DFT results

| formula | symmetry | functional | result |
|---|---|---|---|
| CdIn2SnO6 | P-6m2 | r2SCAN | unit-cell volume 138.6 Å³; number of formula units Z 1; volume per atom 13.86 Å³ |
| BeCd2ZnSe4 | R3m | r2SCAN | cell volume V (hexagonal axes) 582.4 Å³; number of atoms in the cell 24 |
| ordered Ga0.5In1.5O3 | Cm | PBE | unit cell volume 265.4 Å³; number of atoms in the cell 20 |
| Na4C2N4H2(CN2) | C2 | r2SCAN | cell volume V (Z = 2) 363.6 Å³; volume per atom 12.12 Å³ |
| K2Sn2S5 | C2/c | r2SCAN+rVV10 | conventional cell volume (36 atoms) 939.6 Å³; volume per atom 26.10 Å³ |
| SrCe5Ni3 | R-3m | r2SCAN | volume of the unit cell (hexagonal axes, 108 atoms) 2634 Å³ |
| BaSrSbF | P4/nmm | r2SCAN+D4 | volume of the unit cell 254.4 Å³; number of formula units Z 2; volume per atom 31.80 Å³ |
| ordered Hf0.25Ti0.75N | Pmmm | r2SCAN | unit cell volume 80.83 Å³; number of atoms in the cell 8 |
| RbO | Immm | SevenNet-l3i5 (machine-learned potential) | unit cell volume 186.9 Å³; number of atoms in the cell 8; volume per atom 23.36 Å³ |
| LaNiSi2 | Cmcm | r2SCAN | unit cell volume 288.8 Å³; number of formula units Z 4 |
| Mg11PdZr6O24 | Cm | r2SCAN | volume of the conventional unit cell 1084 Å³; number of atoms in the cell 84; volume per atom 12.91 Å³ |
| WICl2 | Fdd2 | r2SCAN+U | cell volume 1972 Å³; number of formula units Z 16 |
| BaMg2SbBi | Cm | HSE06 | unit cell volume 331.9 Å³; number of formula units Z 2 |
| Cs2PtGe2 | P-3m1 | PBEsol | cell volume 221.9 Å³; number of atoms in the cell 5 |
| Y2CuTe | Cmcm | HSE06 | cell volume (Z = 4) 409.1 Å³ |
| PdPtCuAl | Fmmm | mBEEF | volume of the unit cell 427.3 Å³; number of atoms in the cell 32 |